First-principles data

Formula, Symmetry, Method, Result
BiSn4Se5, I4, r2SCAN+rVV10, energy above the hull (EAH) 85 meV atom⁻¹; energy of cohesion 3.36 eV/atom; total DOS at the Fermi energy 0.30 per eV per atom; band value of the electronic specific heat coefficient 7.0 mJ/(mol K²); crystallographic density Dx 6.54 g/cm3; spin-orbit-corrected formation energy per atom -0.365 eV/atom
Sc7Rh2S2, Imm2, r2SCAN, energy above the hull (EAH) 20 meV atom⁻¹; energy of cohesion 5.25 eV/atom; total DOS at the Fermi energy 0.63 per eV per atom; band value of the electronic specific heat coefficient 16.4 mJ/(mol K²); crystallographic density Dx 4.58 g/cm3